At the LAK level, YAlO3 (space group Pnma) (+1% biaxial strain in the (100) plane) shows a hole eff. mass (directional harmonic avg.) of 1.089 m0.
At the DFT (PBEsol) level, InHfF5 (space group Imm2) shows a hole eff. mass (directional harmonic avg.) of 1.117 m0.
At the optB88-vdW level, InAsS₄ (space group I4̄) shows a hole eff. mass (directional harmonic avg.) of 0.965 m0.
At the SOGGA level, ordered LiTa₀.₅Nb₀.₅O₃ (space group Imm2) shows a hole eff. mass (directional harmonic avg.) of 1.645 m0.
According to GLLB-SC, SrS₃ (space group Aea2) has a hole eff. mass (directional harmonic avg.) of 0.871 m0.
According to r2SCAN meta-GGA, BaAl2ZrO6 (space group R32) has a hole eff. mass (directional harmonic avg.) of 1.052 m0.
At the LDA (VWN) level, NiAs-type MgTe (+3% biaxial strain in the (0001) plane) shows a hole eff. mass (directional harmonic avg.) of 0.231 m0.
At the MGGAC level, SeS (space group P1) (remark: doubtful) shows a hole eff. mass (directional harmonic avg.) of 0.842 m0.
According to r2SCAN meta-GGA, Cd2Ga2O5 (space group R3m) (remark: doubtful) has a hole eff. mass (directional harmonic avg.) of 1.092 m0.
At the r2SCAN+D3(BJ)-ATM level, FrAuSe (space group Cmcm) shows a hole eff. mass (directional harmonic avg.) of 0.324 m0.
At the HSE06 hybrid DFT level, TlNbO4 (space group P2/c) (on the lattice of InNbO4) (remark: doubtful) shows a hole eff. mass (directional harmonic avg.) of 1.327 m0.
At the r2SCAN meta-GGA level, MnZnGa₄O₈ (space group F4̄3m) (+1% biaxial strain in the (111) plane) (remark: doubtful) shows a hole eff. mass (directional harmonic avg.) of 2.159 m0.
At the HLE16 level, C5H4Br2OS2 (space group C2/c) shows a hole eff. mass (directional harmonic avg.) of 1.722 m0.
According to r2SCAN+D3(BJ), YbOCl (space group R3̄m) (-2% uniaxial strain along [11-20]) (remark: 4f levels left out) has a hole eff. mass (directional harmonic avg.) of 1.863 m0, a strain energy of 3.117 meV atom⁻¹ and a uniaxial tensile stress (negative in compression) of -2.692 GPa.
According to rVV10, Zr2S3Se (space group Pm) has a hole eff. mass (directional harmonic avg.) of 0.676 m0, a VRH shear modulus G of 23.40 GPa, an E_VRH of 58.10 GPa and a ν_VRH of 0.241.
According to PBEsol+U, ordered Mg₀.₅Cd₀.₂₅Zn₀.₂₅Se (space group P4̄2m) has a hole eff. mass (directional harmonic avg.) of 0.421 m0, a VRH shear modulus G of 17.35 GPa, an E_VRH of 46.86 GPa, an elastic constant C11 of 66.31 GPa and an elastic constant C12 of 45.95 GPa.
At the r2SCAN meta-GGA level, ordered In₀.₂₅Al₀.₇₅P₀.₇₅Sb₀.₂₅ (space group R3m) shows a hole eff. mass (directional harmonic avg.) of 0.281 m0.
According to r2SCAN+D3(BJ), C₁₄H₈Se₂ (space group P2₁/c) (-1% biaxial strain in the (100) plane) has a hole eff. mass (directional harmonic avg.) of 3.612 m0.
According to HSE06 hybrid DFT, KYbO₂ (space group R3̄m) (on the lattice of RbYbO2) (remark: doubtful) has a hole eff. mass (directional harmonic avg.) of 0.982 m0.
According to DFT (PBEsol), ordered PbS₀.₇₅Te₀.₂₅ (space group C2/m) (-0.75% uniaxial strain along [100]) (remark: doubtful: the gap is so narrow that the bands may be inverted) has a hole eff. mass (directional harmonic avg.) of 0.115 m0.
According to DFT-LDA, Mg3Hg2Se5 (space group I-4m2) (-0.75% biaxial strain in the (001) plane) has a hole eff. mass (directional harmonic avg.) of 0.281 m0.
At the r2SCAN meta-GGA level, Li₅AgS₄ (space group C2/m) (remark: doubtful) shows a hole eff. mass (directional harmonic avg.) of 1.481 m0.
At the DFT (PBEsol) level, Mg4HgO5 (space group I4/m) (remark: doubtful) shows a hole eff. mass (directional harmonic avg.) of 1.824 m0.
According to r2SCAN+D4, ordered K₀.₅Na₀.₅H₂N (space group Pm) (remark: doubtful) has a hole eff. mass (directional harmonic avg.) of 1.453 m0.